When a substitutional fluorine impurity at the sulfur site (F_S) in bismuth gallium iridium sulfide BiGaIr2S6 in P21/m (site 2e at 0.05 0.25 0.8, in the growth that favours it most) is calculated with r²SCAN with HSE06 band edges, the formation energy with Fermi level at valence band top (charge +1) is 0.57 eV, the formation energy with Fermi level at valence band top (charge 0) is 1.86 eV and the formation energy with Fermi level at valence band top (charge -1) is 2.33 eV.
We ran r2SCAN on the lanthanum magnesium gold germanide LaMgAuGe2 in I-4m2 and found that its field gradient Vzz (La) is 3.86 ×10²¹ V/m², its field gradient's asymmetry (La) is 0.00, its quadrupole coupling size (La) is 19.2 MHz, its highest NQR line (La) is 4.12 MHz, its field gradient Vzz (Mg) is -0.82 ×10²¹ V/m² and its field gradient's asymmetry (Mg) is 0.00.
We ran HSE06+D3(BJ) on a sheet of niobium vanadium sulfide NbVS5 in P21/m (1 layer) and found that its density of states within about 0.2 eV of the Fermi level is 0.183 states/eV per atom.
When RhI2Br in C2/m is calculated with r²SCAN+rVV10 shifted to the HSE06 gap, the refractive index at long wavelengths is 2.70, the electronic permittivity is 7.31, the refractive index at 589 nm is 3.20, the birefringence at long wavelengths is 0.319, the birefringence at 589 nm is 0.506 and the onset of direct absorption at 1 per μm is 2.22 eV.
When an Y4C5(100) [Pbam]/Cs2O(0001) [R-3m] junction is calculated with r²SCAN+rVV10 (remark: this method failed a lab check: work of separation), the work of separation is 0.265 J/m².
We ran r²SCAN+rVV10 on the rubidium thallium plutonium selenide Rb2TlPuSe4 in P2/m and found that its formation energy is -1.2 eV per atom.
When rhombohedral BiFeO3 in R3c (-1.5% uniaxial strain along [0001]) is calculated with r2SCAN, the lowest optical phonon at the zone centre (negative if imaginary) is 83.54 cm⁻¹.
We ran r²SCAN with spin–orbit coupling on the silver copper indium telluride Ag3CuIn4Te8 in P-4 (remark: The undoped crystal's own electrons and holes change the coefficient by 10 μV/K or more up to 10¹⁸ per cm³ at 600 K and up to 10¹⁹ at 900 K, and the second set's often at heavier doping and lower temperature too. Those values, of which some even have their sign reversed, hang on the gap, and on giving electrons and holes the same relaxation time. r2SCAN usually makes a gap too narrow. HSE06 gives these bands a gap of 0.77 eV) and found that its undoped conductivity over relaxation time (a, 300 K) is 0.0013 ×10¹⁸ per Ω m s, its undoped conductivity over relaxation time (a, 600 K) is 0.096 ×10¹⁸ per Ω m s, its undoped conductivity over relaxation time (a, 900 K) is 0.48 ×10¹⁸ per Ω m s, its undoped conductivity over relaxation time (c, 300 K) is 0.0013 ×10¹⁸ per Ω m s, its undoped conductivity over relaxation time (c, 600 K) is 0.095 ×10¹⁸ per Ω m s and its undoped conductivity over relaxation time (c, 900 K) is 0.47 ×10¹⁸ per Ω m s.
When MoWIr4Ga2 in P4/mmm is calculated with PET-OMat-S (machine-learned potential), the formation energy is -0.4 eV per atom.
When the rubidium iridium fluoride Rb3IrF7 in Cm is calculated with r2SCAN, the hole mass (at 10° from [10−1]) is 30 m_e, the hole mass (along b) is 32 m_e and the hole mass (at 7° from [101]) is 43 m_e.
We ran r²SCAN+rVV10 on the copper chromium selenide Cu4CrSe5 in P-3m1 (remark: the magnetic order is undecided) and found that its largest atomic moment is 2.97 μB, its magnetisation is 0.18 T, its size of the spin polarisation at Fermi level is 11 % and its lead of parallel spins over the best other order is 0.0 meV per magnetic atom.
We ran r2SCAN on the Mg-Ru-Al compound MgRu2Al2 in P4/mbm and found that its absorption of a small sphere in water (400 to 700 nm) is 22 μm²/μm³ and its absorption of a small sphere in water (700 to 1350 nm) is 5.2 μm²/μm³.
When La2PtCu3 in Fmmm is calculated with r2SCAN, the wavelength (dip in reflectance) is 580 nm and the reflectance (dip in reflectance) is 37 %.
We ran r2SCAN on the Ba-Mg-Al compound Ba2Mg6Al3 in P-62m and found that its permittivity at 633 nm (ε1) is -2.3 and its permittivity at 633 nm (ε2) is 15.
When B vacancy in BaBiBS4 in C2/m is calculated with r²SCAN with HSE06 band edges, the unpaired electrons (charge +3) is 0.00, the unpaired electrons (charge +2) is 1, the unpaired electrons (charge +1) is 0.00, the unpaired electrons (charge -1) is 0.00 and the unpaired electrons (charge -3) is 0.00.
We ran r²SCAN+rVV10 on a La2O3(0001) [P-3m1]/SnSb2Te4(0001) [R-3m] junction and found that its work of separation is 0.29 J/m², its shortest distance across is 3.24 Å and its interface dipole is -0.02 eV.